| Compound | Symmetry | Method | Small-sphere absorption in water over the 400–700 nm range [μm²/μm³] | Small-sphere absorption in water over the 700–1350 nm range [μm²/μm³] |
|---|---|---|---|---|
| Pd-Pt-Ag-Sn compound PdPtAgSn | F-43m | r2SCAN | 32 | 3.6 |
| Y-Rh-Cu compound Y3RhCu2 | P-3m1 | r2SCAN | 25 | 7.8 |
| Sc-Nb-Mn compound ScNbMn4 | R3m | r2SCAN | 13 | 4.4 |
| Y-Fe-Pt compound YFePt6 | P4/mmm | r2SCAN | 10 | 3.4 |
| La2Rh4Ge3Sb | P-4m2 | r2SCAN | 19 | 6.3 |
| Sc-Ru-In compound Sc4Ru2In5 | P2/m | r2SCAN | 17 | 5.0 |
| Ti-Nb-Pt compound Ti3NbPt12 | P4/mmm | r2SCAN | 5.8 | 2.6 |
| silver gold tin telluride (AgAu2SnTe4) | I-42m | r2SCAN+rVV10 | 13 | 11 |
| Lu2OsPd | P4/mmm | r2SCAN | 18 | 5.5 |
| Fe6GeSi | P4/mmm | r2SCAN | 18 | 5.3 |
| Zr-Au-Zn compound Zr2Au6Zn | C2/m | r2SCAN | 13 | 5.9 |
| Ca-Au-Sn compound Ca2AuSn | P4/mmm | r2SCAN | 31 | 3.9 |